Simulation summary

Formula & Space group & Method & Result \\
\hline
ordered ScBr$_{0.5}$Cl$_{1.5}$ & C2/m & r²SCAN+rVV10 & nearest neighbours (Sc–Cl) 2.56 Å; nearest neighbours (Sc–Br) 2.72 Å \\
Ca4PdAg & C2/c & r2SCAN meta-GGA & nearest neighbours (Ca–Pd) 2.95 Å; nearest neighbours (Ca–Ag) 3.09 Å \\